{"formula": "HfSSe", "sg": "P3m1", "xc": "r²SCAN+rVV10", "unit cell volume (Z = 1) [Å³]": 71.16, "volume per atom [Å³]": 23.72}
{"formula": "Cd2Zr3Se8", "sg": "R-3m", "xc": "r²SCAN+rVV10", "unit-cell volume (hexagonal axes) [Å³]": 1033, "number of formula units Z": 3, "volume per atom [Å³]": 26.48}
{"formula": "Hg6S3Se2Te", "sg": "P3m1", "xc": "PET-MAD-S 1.6 (machine-learned potential)", "unit cell volume (12 atoms) [Å³]": 345.7}
{"formula": "ThB2C", "sg": "Cmmm", "xc": "r²SCAN+rVV10", "conventional cell volume (Z = 2) [Å³]": 100.5}
{"formula": "HfTiO4", "sg": "I41/amd", "xc": "PET-OMat-S (machine-learned potential)", "volume of the conventional unit cell [Å³]": 296.2, "number of atoms in the cell": 24}
{"formula": "TiMoCN", "sg": "R3m", "xc": "PBEsol", "unit-cell volume (hexagonal axes, Z = 3) [Å³]": 118.6}
{"formula": "SrV4O9", "sg": "P4/n", "xc": "r²SCAN+U", "conventional cell volume [Å³]": 371.8, "number of formula units Z": 2}
{"formula": "Na2GeOSe2", "sg": "Cmc21", "xc": "r²SCANh", "cell volume (24 atoms) [Å³]": 550.1}
{"formula": "V2B2O5", "sg": "P-1", "xc": "r²SCAN+U", "unit cell volume [Å³]": 181.8, "number of atoms in the cell": 18, "volume per atom [Å³]": 10.10}
{"formula": "TlMnBr3", "sg": "Pm-3m", "xc": "PBEsol", "volume of the conventional unit cell [Å³]": 139.3, "number of atoms in the cell": 5}
{"formula": "MgCdO2", "sg": "P4/mmm", "xc": "CHGNet 0.3.0 (machine-learned potential)", "volume of the unit cell [Å³]": 47.95, "number of formula units Z": 1, "volume per atom [Å³]": 11.99}
{"formula": "CuNb2O6", "sg": "P-1", "xc": "optPBE-vdW", "remark": "not the ground state", "unit cell volume [Å³]": 115.2, "number of formula units Z": 1}
{"formula": "NbRh3", "sg": "Pm-3m", "xc": "r2SCAN", "cell volume V (4 atoms) [Å³]": 57.78}
{"formula": "Ag3InSnBi", "sg": "R3", "xc": "PET-OMat-S (machine-learned potential)", "unit cell volume (hexagonal axes, 18 atoms) [Å³]": 425.3}
{"formula": "Cd2ZnSe3", "sg": "Imm2", "xc": "PET-OMAD-S (machine-learned potential)", "unit cell volume (12 atoms) [Å³]": 312.9}
{"formula": "AuMnF4", "sg": "I4/mcm", "xc": "PBE+U", "unit cell volume (Z = 4) [Å³]": 322.1, "volume per atom [Å³]": 13.42}
{"formula": "ZrTiO4", "sg": "P-4m2", "xc": "r2SCAN", "unit cell volume (6 atoms) [Å³]": 63.44}
{"formula": "MgZnCd2Te4", "sg": "Pm", "xc": "HSEsol", "unit cell volume [Å³]": 256.9, "number of formula units Z": 1, "volume per atom [Å³]": 32.11}
{"formula": "ZrSi2-type HfSi2", "xc": "vdW-DF", "volume of the unit cell [Å³]": 205.8, "number of atoms in the cell": 12}
{"formula": "CsKB6H6", "sg": "F-43m", "xc": "PET-OMat-S (machine-learned potential)", "unit-cell volume (56 atoms) [Å³]": 830.1}
{"formula": "W5Nb", "sg": "Cmmm", "xc": "PW91", "unit cell volume (12 atoms) [Å³]": 197.8}
{"formula": "ThFe4P2", "sg": "P42/mnm", "xc": "r2SCAN", "cell volume [Å³]": 203.0, "number of atoms in the cell": 14, "volume per atom [Å³]": 14.50}
{"formula": "polydymite (Ni3S4)", "xc": "PBEsol", "unit cell volume (56 atoms) [Å³]": 805.8}
{"formula": "Ni4Pd3", "sg": "I4/mmm", "xc": "BEEF-vdW", "unit-cell volume [Å³]": 184.6, "number of atoms in the cell": 14, "volume per atom [Å³]": 13.18}
{"formula": "cubic perovskite CsCdF3", "sg": "Pm-3m", "xc": "HSE06", "volume of the unit cell [Å³]": 91.45, "number of atoms in the cell": 5, "volume per atom [Å³]": 18.29}
{"formula": "Ga4As3N", "sg": "Pm-3m", "xc": "PET-OMat-S (machine-learned potential)", "cell volume V [Å³]": 140.0, "number of atoms in the cell": 8}
{"formula": "Mg2Co3Zn", "sg": "R-3m", "xc": "r2SCAN", "unit cell volume (hexagonal axes) [Å³]": 248.9, "number of atoms in the cell": 18}
{"formula": "Cd2Zn5Te7", "sg": "R3m", "xc": "PET-MAD-S 1.6 (machine-learned potential)", "unit cell volume (hexagonal axes, 42 atoms) [Å³]": 1274}
{"formula": "Pd2Cd", "sg": "P63/mmc", "xc": "PET-OMat-S (machine-learned potential)", "unit-cell volume [Å³]": 102.2, "number of atoms in the cell": 6}
{"formula": "TlC4O2F2", "sg": "P-1", "xc": "r2SCAN", "cell volume V [Å³]": 243.2, "number of formula units Z": 2}
{"formula": "ZnHg3S3Te", "sg": "Pmm2", "xc": "PBEsol", "unit-cell volume [Å³]": 168.9, "number of formula units Z": 1, "volume per atom [Å³]": 21.12}
{"formula": "hexagonal Na3Bi", "sg": "P63/mmc", "xc": "PBE", "unit cell volume [Å³]": 253.3, "number of atoms in the cell": 8}